DFT results

nickel in P63/mmc; r2SCAN; unit cell volume 42.19 Å³; number of atoms in the cell 4
TlF in Pbcm; r2SCAN+rVV10; unit-cell volume (Z = 4) 163.1 Å³
Sc3IrIn3Ge2 in P-62m; r2SCAN; cell volume 179.7 Å³; number of formula units Z 1
gallium antimonate in P2/c; OFR2; unit cell volume (Z = 2) 127.7 Å³; volume per atom 10.64 Å³
CrCu5 in Cmmm; PBEsol; cell volume 142.1 Å³; number of atoms in the cell 12; volume per atom 11.84 Å³
Ca4Bi2O in I4/mmm; SevenNet-0 (machine-learned potential); volume of the unit cell 380.8 Å³; number of atoms in the cell 14
MgSn3 in Pm-3m; PBEsol; unit cell volume (4 atoms) 99.49 Å³
AuCu3-type LaBi3; WC; volume of the conventional unit cell 120.8 Å³; number of formula units Z 1; volume per atom 30.20 Å³
Ga3In2Bi5 in I-4m2; vdW-DF2; unit-cell volume 800.2 Å³; number of formula units Z 2
Si12C10SnGe in Amm2; PBEsol; unit cell volume 567.0 Å³; number of formula units Z 2; volume per atom 11.81 Å³
Ca2SeTe in R-3m; r2SCAN; cell volume V (hexagonal axes) 351.8 Å³; number of formula units Z 3; volume per atom 29.32 Å³
Ca2Fe2Ge2N in C2/m; PBEsol; unit cell volume 223.3 Å³; number of atoms in the cell 14; volume per atom 15.95 Å³